Crystal, Space group, Theory, Remark, Result
orthorhombic LaGaOSe2, "Pca2_1, No. 29", r²SCAN+SOC, -, "undoped conductivity over relaxation time (a, 900 K) 3e-05 ×10¹⁸ per Ω m s; undoped conductivity over relaxation time (b, 900 K) 7.8e-06 ×10¹⁸ per Ω m s; undoped conductivity over relaxation time (c, 900 K) 2.9e-05 ×10¹⁸ per Ω m s"
monoclinic SrCuSbTe3, "P2_1/m, No. 11", r²SCAN+SOC, "The undoped crystal's own electrons and holes change the coefficient by 10 μV/K or more up to 10¹⁹ per cm³ at 600 K and up to 10²⁰ at 900 K, and the second set's often at heavier doping and lower temperature too. Those values, of which some even have their sign reversed, hang on the gap, and on giving electrons and holes the same relaxation time. r2SCAN usually makes a gap too narrow. HSE06 gives these bands a gap of 0.89 eV", "undoped conductivity over relaxation time (best conducting, 300 K) 0.0018 ×10¹⁸ per Ω m s; undoped conductivity over relaxation time (best conducting, 600 K) 0.29 ×10¹⁸ per Ω m s; undoped conductivity over relaxation time (best conducting, 900 K) 1.8 ×10¹⁸ per Ω m s; undoped conductivity over relaxation time (second, 300 K) 0.00039 ×10¹⁸ per Ω m s; undoped conductivity over relaxation time (second, 600 K) 0.059 ×10¹⁸ per Ω m s; undoped conductivity over relaxation time (second, 900 K) 0.34 ×10¹⁸ per Ω m s"
tetragonal Ag3InGa2Se6, "I-4, No. 82", HSE06+SOC, -, "undoped conductivity over relaxation time (a, 900 K) 0.0027 ×10¹⁸ per Ω m s; undoped conductivity over relaxation time (c, 900 K) 0.0028 ×10¹⁸ per Ω m s"
PdSnS3, C2/m, r²SCAN+SOC, "The undoped crystal's own electrons and holes change the coefficient by 10 μV/K or more up to 10¹⁸ per cm³ at 900 K, and the second set's often at heavier doping and lower temperature too. Those values hang on the gap, and on giving electrons and holes the same relaxation time. r2SCAN usually makes a gap too narrow. HSE06 gives these bands a gap of 1.97 eV", "undoped conductivity over relaxation time (best conducting, 600 K) 0.00012 ×10¹⁸ per Ω m s; undoped conductivity over relaxation time (best conducting, 900 K) 0.0095 ×10¹⁸ per Ω m s; undoped conductivity over relaxation time (second, 600 K) 0.00010 ×10¹⁸ per Ω m s; undoped conductivity over relaxation time (second, 900 K) 0.0072 ×10¹⁸ per Ω m s; undoped conductivity over relaxation time (third, 600 K) 4e-05 ×10¹⁸ per Ω m s; undoped conductivity over relaxation time (third, 900 K) 0.0029 ×10¹⁸ per Ω m s"
rhombohedral AgAuF6, "R-3, No. 148", HSE06+SOC, -, "undoped conductivity over relaxation time (a, 900 K) 0.0084 ×10¹⁸ per Ω m s; undoped conductivity over relaxation time (c, 900 K) 0.0092 ×10¹⁸ per Ω m s"
tetragonal TlAgI2, "I4/mcm, No. 140", HSE06+SOC, -, "undoped conductivity over relaxation time (a, 900 K) 7.4e-05 ×10¹⁸ per Ω m s; undoped conductivity over relaxation time (c, 900 K) 0.00013 ×10¹⁸ per Ω m s"
chalcopyrite GaAs0.5P0.5, "I-42d, No. 122", r²SCAN+SOC, -, "undoped conductivity over relaxation time (a, 900 K) 0.00069 ×10¹⁸ per Ω m s; undoped conductivity over relaxation time (c, 900 K) 0.00066 ×10¹⁸ per Ω m s"
SrCaZnSbP, Cmc21, r²SCAN+SOC, "The undoped crystal's own electrons and holes change the coefficient by 10 μV/K or more up to 10¹⁸ per cm³ at 600 K and up to 10¹⁹ at 900 K, and the second set's often at heavier doping and lower temperature too. Those values hang on the gap, and on giving electrons and holes the same relaxation time. r2SCAN usually makes a gap too narrow. HSE06 gives these bands a gap of 0.61 eV", "undoped conductivity over relaxation time (a, 300 K) 0.0060 ×10¹⁸ per Ω m s; undoped conductivity over relaxation time (a, 600 K) 0.37 ×10¹⁸ per Ω m s; undoped conductivity over relaxation time (a, 900 K) 1.8 ×10¹⁸ per Ω m s; undoped conductivity over relaxation time (b, 300 K) 0.0012 ×10¹⁸ per Ω m s; undoped conductivity over relaxation time (b, 600 K) 0.071 ×10¹⁸ per Ω m s; undoped conductivity over relaxation time (b, 900 K) 0.32 ×10¹⁸ per Ω m s"
SrBiO3, P21/c, r²SCAN+SOC, "The undoped crystal's own electrons and holes change the coefficient by 10 μV/K or more up to 10¹⁸ per cm³ at 600 K and up to 10¹⁹ at 900 K, and the second set's often at heavier doping and lower temperature too. Those values, of which some even have their sign reversed, hang on the gap, and on giving electrons and holes the same relaxation time. r2SCAN usually makes a gap too narrow. HSE06 gives these bands a gap of 1.06 eV", undoped conductivity over relaxation time (600 K) 0.023 ×10¹⁸ per Ω m s; undoped conductivity over relaxation time (900 K) 0.30 ×10¹⁸ per Ω m s
hexagonal Na2Se2, "P6_3/mmc, No. 194", HSE06+SOC, -, undoped conductivity over relaxation time (900 K) 0.0020 ×10¹⁸ per Ω m s
orthorhombic BiCuO3, "Pnma, No. 62", r²SCAN+SOC, "The undoped crystal's own electrons and holes change the coefficient by 10 μV/K or more up to 10¹⁸ per cm³ at 600 K and up to 10²⁰ at 900 K, and the second set's often at heavier doping and lower temperature too. Those values, of which some even have their sign reversed, hang on the gap, and on giving electrons and holes the same relaxation time. r2SCAN usually makes a gap too narrow", undoped conductivity over relaxation time (600 K) 0.0073 ×10¹⁸ per Ω m s; undoped conductivity over relaxation time (900 K) 0.15 ×10¹⁸ per Ω m s
tetragonal LiGe, "I4_1/a, No. 88", HSE06+SOC, -, "undoped conductivity over relaxation time (a, 300 K) 21 ×10¹⁸ per Ω m s; undoped conductivity over relaxation time (a, 600 K) 25 ×10¹⁸ per Ω m s; undoped conductivity over relaxation time (a, 900 K) 31 ×10¹⁸ per Ω m s; undoped conductivity over relaxation time (c, 300 K) 17 ×10¹⁸ per Ω m s; undoped conductivity over relaxation time (c, 600 K) 22 ×10¹⁸ per Ω m s; undoped conductivity over relaxation time (c, 900 K) 29 ×10¹⁸ per Ω m s"
monoclinic La2AgP2O, "C2/m, No. 12", r²SCAN+SOC, "The undoped crystal's own electrons and holes change the coefficient by 10 μV/K or more up to 10¹⁹ per cm³ at 600 K and up to 10²⁰ at 900 K, and the second set's often at heavier doping and lower temperature too. Those values hang on the gap, and on giving electrons and holes the same relaxation time. r2SCAN usually makes a gap too narrow. HSE06 gives these bands a gap of 0.57 eV", "undoped conductivity over relaxation time (best conducting, 300 K) 0.0050 ×10¹⁸ per Ω m s; undoped conductivity over relaxation time (best conducting, 600 K) 0.37 ×10¹⁸ per Ω m s; undoped conductivity over relaxation time (best conducting, 900 K) 2.0 ×10¹⁸ per Ω m s; undoped conductivity over relaxation time (second, 300 K) 0.0048 ×10¹⁸ per Ω m s; undoped conductivity over relaxation time (second, 600 K) 0.31 ×10¹⁸ per Ω m s; undoped conductivity over relaxation time (second, 900 K) 1.4 ×10¹⁸ per Ω m s"
InGa7Sb8, F-43m, r²SCAN+SOC, "The undoped crystal's own electrons and holes change the coefficient by 10 μV/K or more up to 10¹⁸ per cm³ at 300 K, up to 10¹⁹ at 600 K and up to 10¹⁹ at 900 K, and the second set's often at heavier doping and lower temperature too. Those values, of which some even have their sign reversed, hang on the gap, and on giving electrons and holes the same relaxation time. r2SCAN usually makes a gap too narrow. HSE06 gives these bands a gap of 0.42 eV", undoped conductivity over relaxation time (300 K) 0.18 ×10¹⁸ per Ω m s; undoped conductivity over relaxation time (600 K) 0.62 ×10¹⁸ per Ω m s; undoped conductivity over relaxation time (900 K) 1.5 ×10¹⁸ per Ω m s
Ba2Ca2P2S, I4/mmm, HSE06+SOC, -, undoped conductivity over relaxation time (600 K) 0.00013 ×10¹⁸ per Ω m s; undoped conductivity over relaxation time (900 K) 0.0085 ×10¹⁸ per Ω m s
Mg3Ta6O11, P-3m1, r²SCAN+SOC, "The undoped crystal's own electrons and holes change the coefficient by 10 μV/K or more up to 10¹⁹ per cm³ at 600 K and up to 10²⁰ at 900 K, and the second set's often at heavier doping and lower temperature too. Those values, of which some even have their sign reversed, hang on the gap, and on giving electrons and holes the same relaxation time. r2SCAN usually makes a gap too narrow. HSE06 gives these bands a gap of 1.17 eV", "undoped conductivity over relaxation time (a, 300 K) 0.00017 ×10¹⁸ per Ω m s; undoped conductivity over relaxation time (a, 600 K) 0.064 ×10¹⁸ per Ω m s; undoped conductivity over relaxation time (a, 900 K) 0.56 ×10¹⁸ per Ω m s; undoped conductivity over relaxation time (c, 300 K) 0.00015 ×10¹⁸ per Ω m s; undoped conductivity over relaxation time (c, 600 K) 0.052 ×10¹⁸ per Ω m s; undoped conductivity over relaxation time (c, 900 K) 0.40 ×10¹⁸ per Ω m s"